CSi₇ (space group P-4m2) by PET-OMAD-S (machine-learned potential) → elastic constant C44 70.58 GPa, polycrystalline Poisson's ratio ν (Hill average) 0.263, HV (empirical estimate) 8.917 GPa, polycrystalline P-wave velocity 8.555 km/s, vt (polycrystal) 4.849 km/s, ΘD (elastic) 621.4 K
CaCu₃B₂ (calcium copper boride) (space group P6/mmm) by SevenNet-l3i5 (machine-learned potential) → elastic constant C44 62.68 GPa, polycrystalline Poisson's ratio ν (Hill average) 0.339, polycrystalline P-wave velocity 6.365 km/s, vt (polycrystal) 3.139 km/s, ΘD (elastic) 459.6 K
stannite SnZnAg₂Te₄ by DFT-PBEsol → elastic constant C44 21.21 GPa, polycrystalline Poisson's ratio ν (Hill average) 0.357, polycrystalline P-wave velocity 3.310 km/s, vt (polycrystal) 1.560 km/s, ΘD (elastic) 166.1 K
Na₃Mg₄Y intermetallic (space group P4/mmm) by SevenNet-l3i5 (machine-learned potential) → elastic constant C44 9.33 GPa, polycrystalline Poisson's ratio ν (Hill average) 0.346, polycrystalline P-wave velocity 3.860 km/s, vt (polycrystal) 1.872 km/s, ΘD (elastic) 205.2 K
AgCu₅ intermetallic (space group R32) by PET-OMAD-S (machine-learned potential) → elastic constant C44 41.90 GPa, polycrystalline Poisson's ratio ν (Hill average) 0.364, polycrystalline P-wave velocity 4.674 km/s, vt (polycrystal) 2.159 km/s, ΘD (elastic) 313.8 K
Ba2Au4Zn3Ga (space group P-4m2) by MACE-MPA-0 (machine-learned potential) → elastic constant C44 21.47 GPa, polycrystalline Poisson's ratio ν (Hill average) 0.356, polycrystalline P-wave velocity 2.783 km/s, vt (polycrystal) 1.316 km/s, ΘD (elastic) 153.8 K
Ga₂Al₄AsBi₅ (space group P3m1) by DFT-r2SCAN → elastic constant C44 23.98 GPa, polycrystalline Poisson's ratio ν (Hill average) 0.264, polycrystalline P-wave velocity 3.648 km/s, vt (polycrystal) 2.066 km/s, ΘD (elastic) 218.9 K
La2AgCuSi2 (space group P-6m2) by PET-OMat-S (machine-learned potential) → elastic constant C44 40.07 GPa, polycrystalline Poisson's ratio ν (Hill average) 0.282, polycrystalline P-wave velocity 4.522 km/s, vt (polycrystal) 2.493 km/s, ΘD (elastic) 292.4 K
TiPd2Zn (space group I4/mmm) by DFT-PBEsol → elastic constant C44 85.29 GPa, polycrystalline Poisson's ratio ν (Hill average) 0.339
Lu₂PtAg intermetallic (space group P4/mmm) by PET-OMat-S (machine-learned potential) → elastic constant C44 40.63 GPa, polycrystalline Poisson's ratio ν (Hill average) 0.321, polycrystalline P-wave velocity 3.261 km/s, vt (polycrystal) 1.676 km/s, ΘD (elastic) 201.4 K
CdHg₃Se₂Te₂ (space group R3m) by Stillinger-Weber (force field) → elastic constant C44 16.38 GPa, polycrystalline Poisson's ratio ν (Hill average) 0.328, polycrystalline P-wave velocity 3.050 km/s, vt (polycrystal) 1.542 km/s, ΘD (elastic) 164.3 K
NiCu₂Al intermetallic (space group P4/mmm) by SevenNet-l3i5 (machine-learned potential) → elastic constant C44 69.53 GPa, polycrystalline Poisson's ratio ν (Hill average) 0.359
Al₁₃C₂ (aluminum carbide) (space group R-3m) by PET-MAD-S 1.6 (machine-learned potential) → elastic constant C44 27.07 GPa, polycrystalline Poisson's ratio ν (Hill average) 0.313, polycrystalline P-wave velocity 7.367 km/s, vt (polycrystal) 3.842 km/s, ΘD (elastic) 465.4 K
Ir₂NiAu₂ intermetallic (space group R-3m) by PET-OMat-S (machine-learned potential) → elastic constant C44 60.71 GPa, polycrystalline Poisson's ratio ν (Hill average) 0.352, polycrystalline P-wave velocity 4.033 km/s, vt (polycrystal) 1.927 km/s, ΘD (elastic) 260.7 K
Zn₇CdS₅Se₃ (space group P3m1) by PET-OMat-S (machine-learned potential) → elastic constant C44 24.34 GPa, polycrystalline Poisson's ratio ν (Hill average) 0.299, polycrystalline P-wave velocity 4.668 km/s, vt (polycrystal) 2.501 km/s, ΘD (elastic) 296.0 K
SrAuP (strontium gold phosphide) (space group P6₃/mmc) by PET-OMat-S (machine-learned potential) → elastic constant C44 28.48 GPa, polycrystalline Poisson's ratio ν (Hill average) 0.278, polycrystalline P-wave velocity 3.852 km/s, vt (polycrystal) 2.136 km/s, ΘD (elastic) 246.9 K
Ni₇Pd₂ intermetallic (space group P-62m) by EAM (force field) → elastic constant C44 8.91 GPa, polycrystalline Poisson's ratio ν (Hill average) 0.410, polycrystalline P-wave velocity 4.273 km/s, vt (polycrystal) 1.671 km/s, ΘD (elastic) 244.9 K
Sn2GeSi5 (space group P-42m) by PET-MAD-S 1.6 (machine-learned potential) → elastic constant C44 50.15 GPa, polycrystalline Poisson's ratio ν (Hill average) 0.262, HV (empirical estimate) 5.980 GPa, polycrystalline P-wave velocity 5.602 km/s, vt (polycrystal) 3.181 km/s, ΘD (elastic) 365.6 K
SrAl2C2 (space group P-3m1) by PET-OMAD-S (machine-learned potential) → elastic constant C44 96.90 GPa, polycrystalline Poisson's ratio ν (Hill average) 0.172, polycrystalline P-wave velocity 7.845 km/s, vt (polycrystal) 4.938 km/s, ΘD (elastic) 672.3 K
Nb2WMoC4 (space group P3m1) by PET-OMat-S (machine-learned potential) → elastic constant C44 131.5 GPa, polycrystalline Poisson's ratio ν (Hill average) 0.273, polycrystalline P-wave velocity 7.446 km/s, vt (polycrystal) 4.163 km/s, ΘD (elastic) 618.6 K
MgCd₂CoO₄ (magnesium cadmium cobalt oxide) (space group R3m) by PET-OMat-S (machine-learned potential) (remark: not the ground state) → elastic constant C44 18.96 GPa, polycrystalline Poisson's ratio ν (Hill average) 0.387, polycrystalline P-wave velocity 5.047 km/s, vt (polycrystal) 2.170 km/s, ΘD (elastic) 298.9 K
Ti₂Co₄AlIr intermetallic (space group P4/mmm) by MACE-MPA-0 (machine-learned potential) → elastic constant C44 127.2 GPa, polycrystalline Poisson's ratio ν (Hill average) 0.310, polycrystalline P-wave velocity 6.042 km/s, vt (polycrystal) 3.171 km/s, ΘD (elastic) 455.0 K
CuTlSe₂ (copper thallium selenide) (space group I-42d) by DFT-PBEsol → elastic constant C44 27.26 GPa, frequency of the highest optical mode at Γ in the computed cell 202.8 cm⁻¹, polycrystalline Poisson's ratio ν (Hill average) 0.349, polycrystalline P-wave velocity 3.409 km/s, vt (polycrystal) 1.639 km/s, ΘD (elastic) 187.2 K
RbNa₂ReO₄ (rubidium sodium rhenium oxide) (space group I-4) by MACE-MPA-0 (machine-learned potential) → elastic constant C44 15.54 GPa, frequency of the highest optical mode at Γ in the computed cell 804.9 cm⁻¹, polycrystalline Poisson's ratio ν (Hill average) 0.310, polycrystalline P-wave velocity 3.557 km/s, vt (polycrystal) 1.865 km/s, ΘD (elastic) 240.1 K
ScPtCuSn intermetallic (space group F-43m) by DFT-PBEsol → elastic constant C44 69.12 GPa, polycrystalline Poisson's ratio ν (Hill average) 0.405
AlAgSiSe₄ (space group I-4) by PET-OMAD-S (machine-learned potential) → elastic constant C44 27.61 GPa, polycrystalline Poisson's ratio ν (Hill average) 0.268, polycrystalline P-wave velocity 3.642 km/s, vt (polycrystal) 2.049 km/s, ΘD (elastic) 236.3 K
Fe3Cu2 (space group R-3m) by EAM (force field) (remark: not the ground state) → elastic constant C44 30.70 GPa, polycrystalline Poisson's ratio ν (Hill average) 0.376, polycrystalline P-wave velocity 4.494 km/s, vt (polycrystal) 2.006 km/s, ΘD (elastic) 295.6 K
TiTaW2Mo4 (space group P4/mmm) by EAM (force field) → elastic constant C44 113.7 GPa, polycrystalline Poisson's ratio ν (Hill average) 0.312, polycrystalline P-wave velocity 5.631 km/s, vt (polycrystal) 2.945 km/s, ΘD (elastic) 387.3 K
Mn₂RuGa₃ intermetallic (space group P4/mmm) by PET-OMat-S (machine-learned potential) (remark: doubtful: it relaxed to a cell whose proportions differ from the given one's by over 8%) → elastic constant C44 52.40 GPa, frequency of the highest optical mode at Γ in the computed cell 230.2 cm⁻¹, polycrystalline Poisson's ratio ν (Hill average) 0.394
Zn4Hg2S5Se (space group P3m1) by PET-OMat-S (machine-learned potential) → elastic constant C44 18.26 GPa, polycrystalline Poisson's ratio ν (Hill average) 0.330, polycrystalline P-wave velocity 4.019 km/s, vt (polycrystal) 2.027 km/s, ΘD (elastic) 238.4 K
Ti₂Si₅C₇ (space group R3m) by PET-OMat-S+D3(BJ) (machine-learned potential) → elastic constant C44 52.92 GPa, polycrystalline Poisson's ratio ν (Hill average) 0.285, polycrystalline P-wave velocity 9.732 km/s, vt (polycrystal) 5.332 km/s, ΘD (elastic) 795.2 K
Pb₆S₅Se (space group P-3m1) by DFT (LDA) → elastic constant C44 56.16 GPa, polycrystalline Poisson's ratio ν (Hill average) 0.262, polycrystalline P-wave velocity 3.683 km/s, vt (polycrystal) 2.092 km/s, ΘD (elastic) 237.2 K